According to HSEsol, C14 Laves phase NbFe$_{2}$ [P6$_{3}$/mmc] has a conventional cell volume (Z = 4) of 166.3 Å³.
At the SevenNet-l3i5 (machine-learned potential) level, tetragonal Sr$_{2}$ScO$_{3}$F [P4/nmm] shows a conventional cell volume (14 atoms) of 217.8 Å³ and a volume per atom of 15.56 Å³.
At the r²SCAN+U level, monoclinic Ni(HCO$_{3}$)$_{2}$ [P2$_{1}$/c] shows a conventional cell volume of 199.8 Å³ and a number of atoms in the cell of 22.
At the PET-OMat-S (machine-learned potential) level, Mo3Co2NiSi3 [P3m1] shows a conventional cell volume (9 atoms) of 129.5 Å³.
At the r2SCAN level, rock-salt cadmium sulphide [Fm-3m] shows a conventional cell volume of 162.2 Å³ and a number of formula units Z of 4.
According to r²SCAN+rVV10, rhombohedral CrTi$_{3}$Se$_{6}$S$_{2}$ [R-3m] has a conventional cell volume (hexagonal axes, 36 atoms) of 756.0 Å³ and a volume per atom of 21.00 Å³.
According to LDA, trigonal ScBi$_{3}$Sb$_{2}$Se$_{9}$ [P3m1] has a conventional cell volume of 389.3 Å³ and a number of formula units Z of 1.
At the PBEsol level, triclinic CaMgZn$_{2}$Se$_{4}$ [P1] shows a conventional cell volume (16 atoms) of 418.5 Å³ and a volume per atom of 26.16 Å³.
At the PBEsol level, tetragonal LaNiRhSn$_{2}$ [P4/nmm] shows a conventional cell volume (10 atoms) of 203.4 Å³.
At the B3LYP level, orthorhombic CsLu$_{7}$Se$_{11}$ [Cmce] shows a conventional cell volume (Z = 8) of 4598 Å³.
According to r2SCAN, B2 YRh [Pm-3m] has a conventional cell volume of 39.86 Å³, a number of atoms in the cell of 2 and a volume per atom of 19.93 Å³.
At the optB88-vdW level, orthorhombic Ga$_{2}$AlAsSb$_{2}$ [Imm2] shows a conventional cell volume of 338.4 Å³ and a number of atoms in the cell of 12.
At the r2SCAN level, orthorhombic Ni$_{3}$PdSe$_{2}$ [Pmma] shows a conventional cell volume of 170.5 Å³ and a number of formula units Z of 2.
At the r2SCAN level, rhombohedral yttrium orthoaluminate [R32] shows a conventional cell volume (hexagonal axes, 30 atoms) of 341.0 Å³ and a volume per atom of 11.37 Å³.
At the PBE level, orthorhombic MnFe$_{4}$Co$_{2}$ [Fmm2] shows a conventional cell volume (28 atoms) of 318.7 Å³ and a volume per atom of 11.38 Å³.
At the PET-OMat-S (machine-learned potential) level, orthorhombic Au$_{6}$CdBi [Pmm2] shows a conventional cell volume (Z = 1) of 159.1 Å³.
According to r2SCAN, orthorhombic Mn$_{2}$Ir [Cmmm] has a conventional cell volume (12 atoms) of 165.5 Å³ and a volume per atom of 13.79 Å³.
According to MACE-MPA-0 (machine-learned potential), tetragonal VCu$_{8}$ [I4/mmm] (remark: not the ground state) has a conventional cell volume (Z = 2) of 222.5 Å³ and a volume per atom of 12.36 Å³.
At the r2SCAN level, tetragonal HfMnFe$_{2}$Co$_{4}$ [I4/mmm] shows a conventional cell volume (16 atoms) of 201.9 Å³ and a volume per atom of 12.62 Å³.
At the r²SCAN+D4 level, hexagonal Lu$_{2}$YC [P6$_{3}$mc] shows a conventional cell volume (Z = 4) of 375.5 Å³.
According to PBEsol, ZnCdSSe [Pmm2] has a conventional cell volume (4 atoms) of 93.71 Å³.
At the HSE06 level, cubic HfTaF$_{6}$ [Fm-3m] (remark: doubtful: a missing or small moment may come from starting with too little spin, or none) shows a conventional cell volume (32 atoms) of 566.4 Å³ and a volume per atom of 17.70 Å³.
According to SevenNet-0 (machine-learned potential), cubic Li$_{2}$PtSb [F-43m] has a conventional cell volume of 258.5 Å³, a number of formula units Z of 4 and a volume per atom of 16.16 Å³.
At the r²SCAN+D4 level, monoclinic Ga$_{3}$AlO$_{6}$ [Cm] shows a conventional cell volume of 201.6 Å³ and a number of formula units Z of 2.